Computed values

Task: estimate the r2SCAN result for hexagonal LiZrIrSn (space group P63mc, hexagonal).
Answer: unit cell volume 144.4 Å³ and number of formula units Z 2

Q: What does r2SCAN give for orthorhombic CaMgNiAl2Si (space group Cmcm, orthorhombic)?
A: The unit cell volume (Z = 4) is 427.0 Å³.

Q: What does HSE06 give for cubic SrCu3O4 (space group Pm-3n, cubic)?
A: The unit cell volume (Z = 2) is 183.2 Å³.

Task: estimate the PBEsol result for rhombohedral CuGaSTe (space group R3m, rhombohedral).
Answer: unit cell volume (hexagonal axes) 267.2 Å³ and number of formula units Z 3

Q: What does PET-OMat-S (machine-learned potential) give for orthorhombic Co3Pt3Ni2 (space group Pmm2, orthorhombic)?
A: The unit cell volume is 102.3 Å³ and the number of formula units Z is 1.

Task: estimate the r2SCAN result for trigonal Gd4Cd2As5 (space group P-3m1, trigonal).
Answer: unit cell volume 271.4 Å³ and number of atoms in the cell 11

Task: estimate the rigid-ion Morse (force field) result for orthorhombic Ca2TiSnO6 (space group Pmm2, orthorhombic) (remark: doubtful).
Answer: unit cell volume (Z = 1) 121.9 Å³

Q: What does PBE+D3(BJ) give for WVS4 (space group P-6m2)?
A: The unit cell volume is 101.5 Å³, the number of atoms in the cell is 6 and the volume per atom is 16.92 Å³.

Q: What does PBEsol give for cubic W3Ru (space group Pm-3m, cubic)?
A: The unit cell volume (4 atoms) is 60.93 Å³.

Task: estimate the PBE result for KZnSb (space group P-6m2).
Answer: unit cell volume 98.17 Å³, number of formula units Z 1 and volume per atom 32.72 Å³

Task: estimate the HSE06 result for orthorhombic Pb3Si5 (space group Pmm2, orthorhombic).
Answer: unit cell volume 212.3 Å³, number of formula units Z 1 and volume per atom 26.53 Å³

Q: What does GFN1-xTB (tight binding) give for monoclinic SnSi5 (space group P21/m, monoclinic)?
A: The unit cell volume is 280.1 Å³ and the number of atoms in the cell is 12.

Q: What does r2SCAN+rVV10 give for triclinic In3SnBr5 (space group P-1, triclinic)?
A: The unit cell volume (18 atoms) is 584.8 Å³.

Task: estimate the PBEsol result for Cu3AgPb2Te6 (space group P1).
Answer: unit cell volume (12 atoms) 359.8 Å³ and volume per atom 29.98 Å³

Task: estimate the PBE result for Ba2V2Te2O11 (space group P21/m).
Answer: unit cell volume 579.7 Å³, number of atoms in the cell 34 and volume per atom 17.05 Å³

Task: estimate the PBE result for In4S5Se (space group C2).
Answer: unit cell volume 470.9 Å³ and number of formula units Z 2